Calculations on PbCoRuO6 (No. 149) with r2SCAN+U yield an energy above hull of 32 meV/atom, a states at Fermi level of 0.14 per eV per atom, an unenhanced Sommerfeld coefficient of 2.97 mJ/(mol K²), a density of 7.66 g/cm³ and a formation energy with spin-orbit coupling of -1.091 eV/atom.

With r²SCAN, we obtain for La2CuGeN (P21/m) an energy above hull of 78 meV/atom, a cohesive energy of 5.07 eV/atom, a states at Fermi level of 0.34 per eV per atom, an unenhanced Sommerfeld coefficient of 4.05 mJ/(mol K²) and a density of 6.66 g/cm³.

With r²SCAN, we obtain for Y2MnIr3P4 (No. 115) an energy above hull of 75 meV/atom, a cohesive energy of 5.71 eV/atom, a states at Fermi level of 0.32 per eV per atom, an unenhanced Sommerfeld coefficient of 7.5 mJ/(mol K²), a density of 9.54 g/cm³ and a formation energy with spin-orbit coupling of -1.060 eV/atom.

With r²SCAN, we obtain for SrAu4Zn2 (No. 139) an energy above hull of 31 meV/atom, a cohesive energy of 3.11 eV/atom, a states at Fermi level of 0.25 per eV per atom, an unenhanced Sommerfeld coefficient of 4.13 mJ/(mol K²), a density of 12.51 g/cm³ and a formation energy with spin-orbit coupling of -0.476 eV/atom.

With r²SCAN, we obtain for Sr2Ir (No. 225) an energy above hull of 156 meV/atom, a cohesive energy of 3.68 eV/atom, a states at Fermi level of 1.02 per eV per atom, an unenhanced Sommerfeld coefficient of 7.23 mJ/(mol K²), a density of 6.51 g/cm³ and a formation energy with spin-orbit coupling of -0.065 eV/atom.

Calculations on PdPtAg2 (No. 160) with r²SCAN yield an energy above hull of 7 meV/atom, a cohesive energy of 3.95 eV/atom, a states at Fermi level of 0.42 per eV per atom, an unenhanced Sommerfeld coefficient of 4.00 mJ/(mol K²), a density of 13.43 g/cm³ and a formation energy with spin-orbit coupling of -0.064 eV/atom.

Calculations on CsCl-type LaZn with r²SCAN yield an energy above hull of 0.0 meV/atom, a cohesive energy of 3.03 eV/atom, a states at Fermi level of 0.98 per eV per atom, an unenhanced Sommerfeld coefficient of 4.64 mJ/(mol K²) and a density of 6.42 g/cm³.

With r²SCAN, we obtain for LaRhZn (No. 62) an energy above hull of 0.0 meV/atom, a cohesive energy of 4.32 eV/atom, a states at Fermi level of 0.52 per eV per atom, an unenhanced Sommerfeld coefficient of 3.69 mJ/(mol K²) and a density of 8.25 g/cm³.

Calculations on SnSe3 (No. 11) with r2SCAN+rVV10 yield an energy above hull of 153 meV/atom, a cohesive energy of 3.07 eV/atom, a states at Fermi level of 0.14 per eV per atom, an unenhanced Sommerfeld coefficient of 1.32 mJ/(mol K²), a density of 5.42 g/cm³ and a formation energy with spin-orbit coupling of -0.176 eV/atom.

With r²SCAN, we obtain for MgIrSn4 (No. 140) an energy above hull of 88 meV/atom, a cohesive energy of 3.79 eV/atom, a states at Fermi level of 0.45 per eV per atom, an unenhanced Sommerfeld coefficient of 6.42 mJ/(mol K²), a density of 8.56 g/cm³ and a formation energy with spin-orbit coupling of -0.134 eV/atom.

With r²SCAN, we obtain for Mo2Fe5AlB2 (No. 127) an energy above hull of 190 meV/atom, a cohesive energy of 5.17 eV/atom, a states at Fermi level of 0.41 per eV per atom, an unenhanced Sommerfeld coefficient of 9.6 mJ/(mol K²) and a density of 8.16 g/cm³.

Calculations on Mo3RhB3 (No. 63) with r²SCAN yield an energy above hull of 29 meV/atom, a cohesive energy of 6.30 eV/atom, a states at Fermi level of 0.47 per eV per atom, an unenhanced Sommerfeld coefficient of 7.70 mJ/(mol K²) and a density of 9.22 g/cm³.